Ni12Ge3Si (space group P4/mmm)
functional: r2SCAN meta-GGA
elastic tensor component C<sub>11</sub>: 315 GPa
elastic tensor component C<sub>12</sub>: 174 GPa
elastic tensor component C<sub>13</sub>: 174 GPa
elastic tensor component C<sub>33</sub>: 316 GPa
elastic tensor component C<sub>44</sub>: 126 GPa
elastic tensor component C<sub>66</sub>: 127 GPa

MnV2O4 (space group I41/a)
functional: r2SCAN+U
elastic tensor component C<sub>16</sub>: 2.0 GPa

Cs<sub>4</sub>Fe<sub>2</sub>S<sub>5</sub> (space group P-1, no. 2)
functional: r2SCAN+rVV10
elastic tensor component C<sub>24</sub>: -0.7 GPa
elastic tensor component C<sub>25</sub>: -4.9 GPa
elastic tensor component C<sub>26</sub>: 2.4 GPa
elastic tensor component C<sub>34</sub>: 5.5 GPa
elastic tensor component C<sub>35</sub>: -2.2 GPa
elastic tensor component C<sub>36</sub>: 4.5 GPa

PbC<sub>12</sub>N<sub>4</sub>H<sub>10</sub>Cl<sub>2</sub> (space group P-1, no. 2)
functional: r2SCAN+rVV10
elastic tensor component C<sub>44</sub>: 22.9 GPa
elastic tensor component C<sub>55</sub>: 3.7 GPa
elastic tensor component C<sub>66</sub>: 5.3 GPa
elastic tensor component C<sub>14</sub>: 2.1 GPa
elastic tensor component C<sub>15</sub>: -0.6 GPa
elastic tensor component C<sub>16</sub>: 1.2 GPa

Fe2Sb3Se (space group Pm)
functional: r2SCAN meta-GGA
elastic tensor component C<sub>44</sub>: 53.5 GPa
elastic tensor component C<sub>55</sub>: 88.7 GPa
elastic tensor component C<sub>66</sub>: 76.4 GPa
elastic tensor component C<sub>15</sub>: -4.7 GPa
elastic tensor component C<sub>25</sub>: -1.2 GPa
elastic tensor component C<sub>35</sub>: -9.3 GPa

Ti2TeSe6 (space group C2/m)
functional: r2SCAN+rVV10
elastic tensor component C<sub>44</sub>: 24.5 GPa
elastic tensor component C<sub>55</sub>: 31.7 GPa
elastic tensor component C<sub>66</sub>: 22.9 GPa
elastic tensor component C<sub>15</sub>: 16.5 GPa
elastic tensor component C<sub>25</sub>: 8.3 GPa
elastic tensor component C<sub>35</sub>: 24.5 GPa

Ti2AlN (space group R-3m)
functional: r2SCAN meta-GGA
elastic tensor component C<sub>11</sub>: 337 GPa
elastic tensor component C<sub>12</sub>: 66.7 GPa
elastic tensor component C<sub>13</sub>: 87.8 GPa
elastic tensor component C<sub>33</sub>: 307 GPa
elastic tensor component C<sub>44</sub>: 96.9 GPa
elastic tensor component C<sub>14</sub>: 37.2 GPa

MnInGaO4 (space group Imma)
functional: r2SCAN+U
elastic tensor component C<sub>44</sub>: 84.7 GPa
elastic tensor component C<sub>55</sub>: 73.6 GPa
elastic tensor component C<sub>66</sub>: 60.2 GPa